[r2SCAN meta-GGA] magnesium tungsten oxide (MgWO4) (space group Pbcn): S_vib(50 K) = 5.4 J/(mol K), S_vib(100 K) = 22.2 J/(mol K), S_vib(200 K) = 64.2 J/(mol K), S_vib(298 K) = 103.2 J/(mol K), S_vib(600 K) = 189.6 J/(mol K), S_vib(1000 K) = 261.6 J/(mol K); vs experiment: MgWO4 (monoclinic, P2/c): standard entropy = 101.17 J/(mol K) (298.15 K)
[r2SCAN meta-GGA] YScO4 (space group Cm): S_vib(50 K) = 3.0 J/(mol K), S_vib(100 K) = 18.0 J/(mol K), S_vib(200 K) = 61.8 J/(mol K), S_vib(298 K) = 102.6 J/(mol K), S_vib(600 K) = 192.6 J/(mol K), S_vib(1000 K) = 265.2 J/(mol K)
[r2SCAN meta-GGA] Ba4Al5 (space group P63/mmc): S_vib(50 K) = 56.7 J/(mol K), S_vib(100 K) = 143.1 J/(mol K), S_vib(200 K) = 269.1 J/(mol K), S_vib(298 K) = 352.8 J/(mol K), S_vib(600 K) = 505.8 J/(mol K), S_vib(1000 K) = 619.2 J/(mol K)
[r2SCAN meta-GGA] ZrCu2Te2S (space group C2/m): S_vib(50 K) = 28.2 J/(mol K), S_vib(100 K) = 81.6 J/(mol K), S_vib(200 K) = 164.4 J/(mol K), S_vib(298 K) = 219.6 J/(mol K), S_vib(600 K) = 321.0 J/(mol K), S_vib(1000 K) = 396.6 J/(mol K)
[r2SCAN meta-GGA] PbK2P4O12 (space group I-4): S_vib(50 K) = 48 J/(mol K), S_vib(100 K) = 131 J/(mol K), S_vib(200 K) = 276 J/(mol K), S_vib(298 K) = 391 J/(mol K), S_vib(600 K) = 648 J/(mol K), S_vib(1000 K) = 866 J/(mol K)
[r²SCAN+rVV10] gold gallium selenide (AuGaSe2) (space group P42/m): S_vib(50 K) = 36.4 J/(mol K), S_vib(100 K) = 75.2 J/(mol K), S_vib(200 K) = 131.2 J/(mol K), S_vib(298 K) = 168.0 J/(mol K), S_vib(600 K) = 236.0 J/(mol K), S_vib(1000 K) = 286.8 J/(mol K)
[r2SCAN meta-GGA] copper(III) fluoride (CuF3) (space group R-3c): S_vib(50 K) = 3.6 J/(mol K), S_vib(100 K) = 17.6 J/(mol K), S_vib(200 K) = 52.4 J/(mol K), S_vib(298 K) = 82.0 J/(mol K), S_vib(600 K) = 144.0 J/(mol K), S_vib(1000 K) = 193.6 J/(mol K)
[r2SCAN meta-GGA] Sc2WO6 (space group P321): S_vib(50 K) = 9.0 J/(mol K), S_vib(100 K) = 35.1 J/(mol K), S_vib(200 K) = 99.9 J/(mol K), S_vib(298 K) = 159.3 J/(mol K), S_vib(600 K) = 291.6 J/(mol K), S_vib(1000 K) = 400.5 J/(mol K)
[r2SCAN meta-GGA] lanthanum titanium germanide (LaTiGe3) (space group P63/mmc): S_vib(50 K) = 15.0 J/(mol K), S_vib(100 K) = 54.5 J/(mol K), S_vib(200 K) = 121.5 J/(mol K), S_vib(298 K) = 167.0 J/(mol K), S_vib(600 K) = 251.5 J/(mol K), S_vib(1000 K) = 314.5 J/(mol K)
[r²SCAN+rVV10] AgIn5Te8 (space group P-42m): S_vib(50 K) = 143 J/(mol K), S_vib(100 K) = 307 J/(mol K), S_vib(200 K) = 522 J/(mol K), S_vib(298 K) = 655 J/(mol K), S_vib(600 K) = 896 J/(mol K), S_vib(1000 K) = 1074 J/(mol K)
[r²SCAN+rVV10] C4H7ON (space group P-1): S_vib(50 K) = 14 J/(mol K), S_vib(100 K) = 39 J/(mol K), S_vib(200 K) = 81 J/(mol K), S_vib(298 K) = 116 J/(mol K), S_vib(600 K) = 213 J/(mol K), S_vib(1000 K) = 322 J/(mol K)
[r2SCAN meta-GGA] Zr-Sn compound ZrSn2 (space group Fddd): S_vib(50 K) = 13.5 J/(mol K), S_vib(100 K) = 43.2 J/(mol K), S_vib(200 K) = 87.3 J/(mol K), S_vib(298 K) = 115.5 J/(mol K), S_vib(600 K) = 167.1 J/(mol K), S_vib(1000 K) = 204.9 J/(mol K)
[r2SCAN meta-GGA] Sr11Ir4O24 (space group I41/a): S_vib(50 K) = 94 J/(mol K), S_vib(100 K) = 292 J/(mol K), S_vib(200 K) = 663 J/(mol K), S_vib(298 K) = 959 J/(mol K), S_vib(600 K) = 1564 J/(mol K), S_vib(1000 K) = 2044 J/(mol K)
[r²SCAN+rVV10] barium gold tin sulfide (BaAu2SnS4) (space group C2221): S_vib(50 K) = 59.2 J/(mol K), S_vib(100 K) = 130.4 J/(mol K), S_vib(200 K) = 233.6 J/(mol K), S_vib(298 K) = 304.8 J/(mol K), S_vib(600 K) = 439.2 J/(mol K), S_vib(1000 K) = 539.2 J/(mol K)
[r2SCAN meta-GGA] Ga2SrB2O7 (space group Cmcm): S_vib(50 K) = 16 J/(mol K), S_vib(100 K) = 58 J/(mol K), S_vib(200 K) = 139 J/(mol K), S_vib(298 K) = 210 J/(mol K), S_vib(600 K) = 370 J/(mol K), S_vib(1000 K) = 506 J/(mol K)
[r2SCAN meta-GGA] MnN2H4SO4 (space group Pccn): S_vib(50 K) = 14 J/(mol K), S_vib(100 K) = 49 J/(mol K), S_vib(200 K) = 116 J/(mol K), S_vib(298 K) = 170 J/(mol K), S_vib(600 K) = 298 J/(mol K), S_vib(1000 K) = 415 J/(mol K)
[r2SCAN meta-GGA] strontium palladium tin oxide (Sr2PdSn2O8) (space group C2/m): S_vib(50 K) = 18 J/(mol K), S_vib(100 K) = 66 J/(mol K), S_vib(200 K) = 170 J/(mol K), S_vib(298 K) = 260 J/(mol K), S_vib(600 K) = 456 J/(mol K), S_vib(1000 K) = 615 J/(mol K)
[r²SCAN+rVV10] cadmium sulphide (CdS) (space group P42/mnm): S_vib(50 K) = 14.2 J/(mol K), S_vib(100 K) = 30.8 J/(mol K), S_vib(200 K) = 56.6 J/(mol K), S_vib(298 K) = 74.4 J/(mol K), S_vib(600 K) = 108.0 J/(mol K), S_vib(1000 K) = 133.0 J/(mol K); vs experiment: CdS (wurtzite, P63mc): standard entropy = 71 J/(mol K) (298 K)
[r2SCAN meta-GGA] calcium magnesium fluoride (CaMg2F6) (space group C2/m): S_vib(50 K) = 11.7 J/(mol K), S_vib(100 K) = 47.7 J/(mol K), S_vib(200 K) = 128.7 J/(mol K), S_vib(298 K) = 196.2 J/(mol K), S_vib(600 K) = 337.5 J/(mol K), S_vib(1000 K) = 449.1 J/(mol K)
[r2SCAN meta-GGA] barium magnesium silicide (BaMg4Si3) (space group P4/mmm): S_vib(50 K) = 14.4 J/(mol K), S_vib(100 K) = 60.0 J/(mol K), S_vib(200 K) = 153.6 J/(mol K), S_vib(298 K) = 222.4 J/(mol K), S_vib(600 K) = 355.2 J/(mol K), S_vib(1000 K) = 456.0 J/(mol K)
[r²SCAN+U] calcium vanadium oxide (Ca2VO3) (space group P-3m1): S_vib(50 K) = 2.4 J/(mol K), S_vib(100 K) = 17.4 J/(mol K), S_vib(200 K) = 66.0 J/(mol K), S_vib(298 K) = 109.8 J/(mol K), S_vib(600 K) = 203.4 J/(mol K), S_vib(1000 K) = 277.8 J/(mol K)
[r²SCAN+rVV10] Ge2Sb2Se5 (space group P-3m1): S_vib(50 K) = 65.7 J/(mol K), S_vib(100 K) = 165.6 J/(mol K), S_vib(200 K) = 301.5 J/(mol K), S_vib(298 K) = 387.0 J/(mol K), S_vib(600 K) = 541.8 J/(mol K), S_vib(1000 K) = 655.2 J/(mol K)
[r2SCAN meta-GGA] NaSr3Gd(PO4)3F (space group P-3): S_vib(50 K) = 34 J/(mol K), S_vib(100 K) = 124 J/(mol K), S_vib(200 K) = 296 J/(mol K), S_vib(298 K) = 433 J/(mol K), S_vib(600 K) = 729 J/(mol K), S_vib(1000 K) = 976 J/(mol K)
[r2SCAN meta-GGA] zinc peroxide (ZnO2) (space group Pa-3): S_vib(50 K) = 2.4 J/(mol K), S_vib(100 K) = 12.3 J/(mol K), S_vib(200 K) = 36.3 J/(mol K), S_vib(298 K) = 57.3 J/(mol K), S_vib(600 K) = 102.3 J/(mol K), S_vib(1000 K) = 138.6 J/(mol K)